Simulation summary

Calculations on Os7Pr22ThTl4 (space group Cmc21, no. 36) with r2SCAN (remark: 4f moments left out) yield a total magnetic moment per formula unit of 0.45 μB.

Calculations on NRb (space group P-1, no. 2) with r2SCAN yield a total magnetic moment of 0.00 μB per formula unit.

With r2SCAN, we obtain for C2Cr2Mn (space group Pnma, no. 62) a net moment per formula unit of 0.00 μB.

Calculations on MnTl12 (space group Im-3, no. 204) with OFR2 (remark: another spin order may be lower) yield a magnetic moment per formula unit of 4.06 μB.

Calculations on Ba2FN (space group P-3m1, no. 164) with r2SCAN yield a total magnetic moment of 0.00 μB/formula unit.

With r2SCAN, we obtain for CeCs2O8P2 (space group P-3, no. 147) a net moment per formula unit of 0.00 μB.

With r2SCAN, we obtain for PbS (space group P4/m) a magnetic moment of 0.00 μB/formula unit.

With r2SCAN+rVV10, we obtain for Ag3LiTe (space group P4/nmm, no. 129) a magnetic moment per formula unit of 0.00 μB.

With r2SCAN+rVV10, we obtain for BeO4Zn3 (space group P-43m, no. 215) a total spin moment per formula unit of 0.00 μB.

Calculations on NpGe3 (space group P4/mmm) with r2SCAN yield a net moment per formula unit of 0.00 μB.

With r2SCAN+rVV10, we obtain for Cl8IrPt (space group C2/m, no. 12) a magnetic moment of 0.00 μB per formula unit.

Calculations on Al4Co2Ir (space group P4/mmm, no. 123) with r2SCAN (remark: the magnetic order is undecided) yield a magnetic moment of 0.00 μB/formula unit.

Calculations on CoFe3MnPd (space group P3m1, no. 156) with r2SCAN (remark: another spin order may be lower) yield a magnetic moment of 14.41 μB/formula unit.

Calculations on GeRuSiY2 (space group C2/m, no. 12) with r2SCAN yield a net magnetic moment of 0.2 μB per formula unit.

Calculations on Ag2Bi2O3 (space group C2, no. 5) with r2SCAN+rVV10 yield a total magnetic moment per formula unit of 0.00 μ_B.

With r2SCAN+rVV10, we obtain for CoOs(NH3)6(SCN)6 (space group P-1, no. 2) a total magnetic moment of 0.00 μB/formula unit.